1. SiGeO4 (C2, monoclinic): r²SCAN (remark: doubtful: the cell and its end members may not have kept one structure) formation energy referenced to the Ibam phases of SiO2 and GeO2 8.753 meV atom⁻¹